DFT results

Zr2V17 (space group R-3m) by r2SCAN → ΔE<sub>hull</sub> 111 meV/atom, cohesive energy E<sub>c</sub> 4.67 eV atom⁻¹, electronic DOS g(E<sub>F</sub>) 0.88 per eV per atom, bare Sommerfeld coefficient 39.5 mJ/(mol K²), mass per unit volume 6.18 g/cc
Ti<sub>3</sub>VCo<sub>4</sub> (space group P4/mmm) by PBEsol+DMFT → γ<sub>el</sub> 53.736 mJ/(mol K²)
Fr<sub>2</sub>NaCdF<sub>6</sub> (space group Fm-3m) by r2SCAN → ΔE<sub>hull</sub> 9 meV/atom, electronic DOS g(E<sub>F</sub>) 0.67 per eV per atom, bare Sommerfeld coefficient 15.7 mJ/(mol K²), mass per unit volume 6.25 g/cc, ΔE<sub>f</sub> with SOC -2.523 eV atom⁻¹
Ti<sub>5</sub>CoPd<sub>4</sub> (space group Pmm2) by r2SCAN → ΔE<sub>hull</sub> 60 meV/atom, cohesive energy E<sub>c</sub> 4.92 eV atom⁻¹, electronic DOS g(E<sub>F</sub>) 0.90 per eV per atom, bare Sommerfeld coefficient 21.2 mJ/(mol K²), mass per unit volume 7.96 g/cc
HoAsSe (space group Pnma) by r2SCAN → C<sub>V</sub>,m at 50 K 26.7 J/(mol K), C<sub>V</sub>,m at 100 K 54.3 J/(mol K), C<sub>V</sub>,m at 200 K 68.7 J/(mol K), C<sub>V</sub>,m at 298 K 72.0 J/(mol K), C<sub>V</sub>,m at 600 K 74.1 J/(mol K), C<sub>V</sub>,m at 1000 K 74.7 J/(mol K)
LiY<sub>6</sub>In<sub>5</sub> (space group Cmmm) by r2SCAN → ΔE<sub>hull</sub> 15 meV/atom, cohesive energy E<sub>c</sub> 3.75 eV atom⁻¹, electronic DOS g(E<sub>F</sub>) 0.50 per eV per atom, bare Sommerfeld coefficient 14.2 mJ/(mol K²), mass per unit volume 5.86 g/cc
BaAu<sub>2</sub>In<sub>3</sub> (space group C2/m) by r2SCAN → ΔE<sub>hull</sub> 26 meV/atom, cohesive energy E<sub>c</sub> 3.25 eV atom⁻¹, electronic DOS g(E<sub>F</sub>) 0.37 per eV per atom, bare Sommerfeld coefficient 5.28 mJ/(mol K²), mass per unit volume 9.38 g/cc, ΔE<sub>f</sub> with SOC -0.579 eV atom⁻¹
FeVTe<sub>2</sub> (space group Pmna) by r2SCAN+rVV10 → ΔE<sub>hull</sub> 67 meV/atom, cohesive energy E<sub>c</sub> 4.06 eV atom⁻¹, electronic DOS g(E<sub>F</sub>) 0.12 per eV per atom, bare Sommerfeld coefficient 1.16 mJ/(mol K²), mass per unit volume 6.34 g/cc, ΔE<sub>f</sub> with SOC -0.336 eV atom⁻¹